Computed values

- monoclinic PtTa2S6 in C2/m: r²SCAN+rVV10 E_exfol 22.7 meV/Å², E_exf 75 meV atom⁻¹, monolayer density of states at the Fermi level 0.12 per eV per atom, energy overlap between the valence and conduction bands of a single layer 0.32 eV, monolayer work function 5.68 eV
- In2GaF6 in C2/m: r2SCAN meta-GGA average atomic basin volume of indium from Bader analysis 21.2 Å³, average atomic basin volume of gallium from Bader analysis 6.4 Å³, average atomic basin volume of fluorine from Bader analysis 13.5 Å³
- Li2PtF6 in P42/mnm: r2SCAN meta-GGA highest longitudinal-optic (LO) polar mode frequency 641 cm^-1
- trigonal CaSr2O3 in P-3m1, holes: HSE06 with spin–orbit coupling peak relaxation-time-normalized power factor at 300 K 25 ×10¹⁰ W/(m K² s), peak relaxation-time-normalized power factor at 600 K 68 ×10¹⁰ W/(m K² s), peak relaxation-time-normalized power factor at 900 K 88 ×10¹⁰ W/(m K² s)
- Cs3Ca2PaSe6 in C2/m: r²SCAN+rVV10 formation energy -1.87 eV/atom
- orthorhombic Ba2Tl2O5 in Pnma: r²SCAN shifted to the HSE06 gap index of refraction for a-polarized light (589 nm) 2.31, real part of the refractive index for E ∥ b at 589 nm 2.43, refractive index nc at 589 nm 2.32
- cubic HfCa6O8 in Fm-3m: r2SCAN meta-GGA conduction-band effective mass 0.77 m_0
- monoclinic AgRu2La6 in C2/m: r2SCAN meta-GGA lightness (L*) 79, CIELAB a* (+ red, − green) -1, color parameter b* 0.00, CIELAB chroma 1